Formula & observed & Method & Remark & Result \\
\hline
hexagonal BN(0001) on a Ba$_{2}$HfS$_{4}$(101) substrate & - & r2SCAN+rVV10 with HSE06 band edges & - & valence band offset E$_{v}$(BN) − E$_{v}$(Ba$_{2}$HfS$_{4}$) -1.00 eV; conduction band offset E$_{c}$(BN) − E$_{c}$(Ba$_{2}$HfS$_{4}$) 2.89 eV \\
CaMg$_{2}$N$_{2}$(0001) on a hexagonal BN(0001) substrate & - & r2SCAN+rVV10 with HSE06 band edges & - & valence band offset E$_{v}$(CaMg$_{2}$N$_{2}$) − E$_{v}$(BN) 3.85 eV; conduction band offset E$_{c}$(CaMg$_{2}$N$_{2}$) − E$_{c}$(BN) 1.64 eV \\
MgTiO$_{3}$(01$\bar{1}$2) on a trigonal Si$_{3}$N$_{4}$(10$\bar{1}$0) substrate & - & r2SCAN+rVV10 with HSE06 band edges & - & valence band offset E$_{v}$(MgTiO$_{3}$) − E$_{v}$(Si$_{3}$N$_{4}$) -2.19 eV; conduction band offset E$_{c}$(MgTiO$_{3}$) − E$_{c}$(Si$_{3}$N$_{4}$) -3.07 eV \\
Ia-3 Y2O3(110) on F-43m InAs(110) & - & r2SCAN+rVV10 with HSE06 band edges & - & valence band offset E$_{v}$(Y$_{2}$O$_{3}$) − E$_{v}$(InAs) -2.27 eV; conduction band offset E$_{c}$(Y$_{2}$O$_{3}$) − E$_{c}$(InAs) 3.12 eV \\
P4/mbm RbAlF4(001) on P63/mmc Li3P(0001) & - & r2SCAN+rVV10 with HSE06 band edges & - & valence band offset E$_{v}$(RbAlF$_{4}$) − E$_{v}$(Li$_{3}$P) -6.64 eV; conduction band offset E$_{c}$(RbAlF$_{4}$) − E$_{c}$(Li$_{3}$P) 1.73 eV \\
rhombohedral InSe(0001) on a BaZrO$_{3}$(100) substrate & - & r2SCAN+rVV10 with HSE06 band edges & - & valence band offset E$_{v}$(InSe) − E$_{v}$(BaZrO$_{3}$) 0.64 eV; conduction band offset E$_{c}$(InSe) − E$_{c}$(BaZrO$_{3}$) -2.92 eV \\
ThCl$_{4}$(001) on a SrTiO$_{3}$(100) substrate & - & r2SCAN+rVV10 with HSE06 band edges & - & valence band offset E$_{v}$(ThCl$_{4}$) − E$_{v}$(SrTiO$_{3}$) 0.306 eV; conduction band offset E$_{c}$(ThCl$_{4}$) − E$_{c}$(SrTiO$_{3}$) 2.05 eV \\
P-4m2 AlGaAs2(100) [zincblende (110)] on I-42d AgInS2(110) & - & HSE06 & not checked against measurements & valence band offset E$_{v}$(AlGaAs$_{2}$) − E$_{v}$(AgInS$_{2}$) 0.81 eV; conduction band offset E$_{c}$(AlGaAs$_{2}$) − E$_{c}$(AgInS$_{2}$) 1.12 eV \\
Fd-3m C(100) on Fd-3m Lu2Ti2O7(100) & - & r2SCAN+rVV10 with HSE06 band edges & - & valence band offset E$_{v}$(C) − E$_{v}$(Lu$_{2}$Ti$_{2}$O$_{7}$) 0.815 eV; conduction band offset E$_{c}$(C) − E$_{c}$(Lu$_{2}$Ti$_{2}$O$_{7}$) 1.85 eV \\
ZrOS(100) on a SrMg$_{2}$Sb$_{2}$(0001) substrate & - & r2SCAN+rVV10 with HSE06 band edges & - & valence band offset E$_{v}$(ZrOS) − E$_{v}$(SrMg$_{2}$Sb$_{2}$) -2.27 eV; conduction band offset E$_{c}$(ZrOS) − E$_{c}$(SrMg$_{2}$Sb$_{2}$) -0.0862 eV \\
Ia-3 Dy2O3(110) on Fm-3m PbS(100) & - & r2SCAN+rVV10 with HSE06 band edges & 4f levels left out & valence band offset E$_{v}$(Dy$_{2}$O$_{3}$) − E$_{v}$(PbS) -2.71 eV \\
MgF$_{2}$(110) on a Ge(100) substrate, fit 2 & - & r2SCAN+rVV10 with HSE06 band edges & - & valence band offset E$_{v}$(MgF$_{2}$) − E$_{v}$(Ge) -6.56 eV; conduction band offset E$_{c}$(MgF$_{2}$) − E$_{c}$(Ge) 2.41 eV \\
P63/mmc WSe2(0001) on P63mc CdS(0001)A & the interface of WSe2 with CdS (wurtzite): valence band offset = 0.6 eV (WSe2's edge is the higher, textured CdS(0001) film on WSe2(0001), photoemission) & r2SCAN+rVV10 with HSE06 band edges & - & valence band offset E$_{v}$(WSe$_{2}$) − E$_{v}$(CdS) 1.83 eV; conduction band offset E$_{c}$(WSe$_{2}$) − E$_{c}$(CdS) 1.05 eV \\
LaLuO$_{3}$(100) on a ZnGa$_{2}$O$_{4}$(110) substrate & - & r2SCAN+rVV10 with HSE06 band edges & - & valence band offset E$_{v}$(LaLuO$_{3}$) − E$_{v}$(ZnGa$_{2}$O$_{4}$) 0.14 eV; conduction band offset E$_{c}$(LaLuO$_{3}$) − E$_{c}$(ZnGa$_{2}$O$_{4}$) 2.28 eV \\
InSb(110) on a trigonal Si$_{3}$N$_{4}$(10$\bar{1}$0) substrate & - & r2SCAN+rVV10 with HSE06 band edges & - & valence band offset E$_{v}$(InSb) − E$_{v}$(Si$_{3}$N$_{4}$) 1.98 eV; conduction band offset E$_{c}$(InSb) − E$_{c}$(Si$_{3}$N$_{4}$) -4.08 eV \\
RbTbSe$_{2}$(10$\bar{1}$4) on an InSb(110) substrate & - & r2SCAN+rVV10 with HSE06 band edges & 4f levels left out & valence band offset E$_{v}$(RbTbSe$_{2}$) − E$_{v}$(InSb) -1.15 eV; conduction band offset E$_{c}$(RbTbSe$_{2}$) − E$_{c}$(InSb) 1.30 eV \\
AlInP$_{2}$(112) [zincblende (110)] on a CuInS$_{2}$(110) substrate, fit 2 & - & r2SCAN+rVV10 with dielectric-dependent hybrid r2SCAN band edges & not checked against measurements & valence band offset E$_{v}$(AlInP$_{2}$) − E$_{v}$(CuInS$_{2}$) -0.19 eV; conduction band offset E$_{c}$(AlInP$_{2}$) − E$_{c}$(CuInS$_{2}$) 1.03 eV \\
KSmS$_{2}$(10$\bar{1}$4) on a CuBSe$_{2}$(110) substrate & - & r2SCAN+rVV10 with HSE06 band edges & 4f levels left out & valence band offset E$_{v}$(KSmS$_{2}$) − E$_{v}$(CuBSe$_{2}$) -1.14 eV; conduction band offset E$_{c}$(KSmS$_{2}$) − E$_{c}$(CuBSe$_{2}$) -0.39 eV \\
LiCl(100) on a LiZnN(100) substrate, fit 3 & - & r2SCAN+rVV10 with HSE06 band edges & - & valence band offset E$_{v}$(LiCl) − E$_{v}$(LiZnN) -4.02 eV; conduction band offset E$_{c}$(LiCl) − E$_{c}$(LiZnN) 1.97 eV \\
PdSe(100) on a LaOF(101) substrate & - & r2SCAN+rVV10 with HSE06 band edges & - & valence band offset E$_{v}$(PdSe) − E$_{v}$(LaOF) 1.53 eV; conduction band offset E$_{c}$(PdSe) − E$_{c}$(LaOF) -3.95 eV \\
R-3m NaErS2(0001) on F-43m GaAs(111)B, fit 3 & - & r2SCAN+rVV10 with HSE06 band edges & 4f levels left out & valence band offset E$_{v}$(NaErS$_{2}$) − E$_{v}$(GaAs) -1.72 eV; conduction band offset E$_{c}$(NaErS$_{2}$) − E$_{c}$(GaAs) 0.115 eV \\
Fm-3m NaBr(100) on F-43m GaSb(110) & - & r2SCAN+rVV10 with HSE06 band edges & - & valence band offset E$_{v}$(NaBr) − E$_{v}$(GaSb) -3.19 eV; conduction band offset E$_{c}$(NaBr) − E$_{c}$(GaSb) 1.53 eV \\
LiF(100) on a ScNiSb(100) substrate & - & r2SCAN+rVV10 with HSE06 band edges & - & valence band offset E$_{v}$(LiF) − E$_{v}$(ScNiSb) -6.99 eV; conduction band offset E$_{c}$(LiF) − E$_{c}$(ScNiSb) 4.50 eV \\
hexagonal CdSe(10$\bar{1}$0) on a MgV$_{2}$O$_{6}$(10$\bar{1}$) substrate & - & r2SCAN+rVV10 with HSE06 band edges & - & valence band offset E$_{v}$(CdSe) − E$_{v}$(MgV$_{2}$O$_{6}$) 2.90 eV; conduction band offset E$_{c}$(CdSe) − E$_{c}$(MgV$_{2}$O$_{6}$) 0.38 eV \\